First-principles data

We ran r2SCAN on Sr2GaAl (space group P21/m) and found that its absorption of a small sphere in water (400 to 700 nm) is 24 μm²/μm³ and its absorption of a small sphere in water (700 to 1350 nm) is 7.9 μm²/μm³.
We ran r2SCAN on Mg2AgBi (space group P4/mmm) and found that its absorption of a small sphere in water (400 to 700 nm) is 15 μm²/μm³ and its absorption of a small sphere in water (700 to 1350 nm) is 4.6 μm²/μm³.
When Y4As3P (space group Cmmm) is calculated with r2SCAN, the absorption of a small sphere in water (400 to 700 nm) is 12 μm²/μm³ and the absorption of a small sphere in water (700 to 1350 nm) is 3.8 μm²/μm³.
We ran r2SCAN on orthorhombic Zr$_3$Al$_5$ (space group No. 47) and found that its absorption of a small sphere in water (400 to 700 nm) is 13 μm²/μm³ and its absorption of a small sphere in water (700 to 1350 nm) is 5.6 μm²/μm³.
When tetragonal CaTlH (space group No. 129) is calculated with r2SCAN, the absorption of a small sphere in water (400 to 700 nm) is 13 μm²/μm³ and the absorption of a small sphere in water (700 to 1350 nm) is 7.7 μm²/μm³.
We ran r2SCAN on tetragonal La$_2$Pt$_4$Al$_3$Si (space group No. 115) and found that its absorption of a small sphere in water (400 to 700 nm) is 23 μm²/μm³ and its absorption of a small sphere in water (700 to 1350 nm) is 5.7 μm²/μm³.
We ran r2SCAN on hexagonal Nb$_4$AlSnC$_2$ (space group No. 187) and found that its absorption of a small sphere in water (400 to 700 nm) is 13 μm²/μm³ and its absorption of a small sphere in water (700 to 1350 nm) is 5.8 μm²/μm³.
When Cu (space group R-3m) is calculated with r2SCAN, the absorption of a small sphere in water (400 to 700 nm) is 23 μm²/μm³ and the absorption of a small sphere in water (700 to 1350 nm) is 3.2 μm²/μm³.
We ran r2SCAN on orthorhombic Pt$_2$NiSi (space group No. 69) and found that its absorption of a small sphere in water (400 to 700 nm) is 12 μm²/μm³ and its absorption of a small sphere in water (700 to 1350 nm) is 3.6 μm²/μm³.
When monoclinic W$_2$Ni$_5$Pt$_5$ (space group No. 12) is calculated with r2SCAN, the absorption of a small sphere in water (400 to 700 nm) is 8.6 μm²/μm³ and the absorption of a small sphere in water (700 to 1350 nm) is 2.7 μm²/μm³.
We ran r2SCAN on C14 Laves phase GdOs$_2$ and found that its absorption of a small sphere in water (400 to 700 nm) is 11 μm²/μm³ and its absorption of a small sphere in water (700 to 1350 nm) is 3.5 μm²/μm³.
We ran r2SCAN on monoclinic Pt$_2$Ag$_8$Au (space group No. 12) and found that its absorption of a small sphere in water (400 to 700 nm) is 26 μm²/μm³ and its absorption of a small sphere in water (700 to 1350 nm) is 4.1 μm²/μm³.
We ran r2SCAN on inverse Heusler Fe$_2$MnGa and found that its absorption of a small sphere in water (400 to 700 nm) is 17 μm²/μm³ and its absorption of a small sphere in water (700 to 1350 nm) is 7.2 μm²/μm³.
We ran r2SCAN on RuSbTe (space group Pmn21) and found that its absorption of a small sphere in water (400 to 700 nm) is 6.5 μm²/μm³ and its absorption of a small sphere in water (700 to 1350 nm) is 2.8 μm²/μm³.
We ran r2SCAN on monoclinic Ca$_2$PdPt$_2$ (space group No. 15) and found that its absorption of a small sphere in water (400 to 700 nm) is 19 μm²/μm³ and its absorption of a small sphere in water (700 to 1350 nm) is 6.7 μm²/μm³.
We ran r2SCAN on tetragonal FePd$_2$Zn (space group No. 123) and found that its absorption of a small sphere in water (400 to 700 nm) is 16 μm²/μm³ and its absorption of a small sphere in water (700 to 1350 nm) is 5.2 μm²/μm³.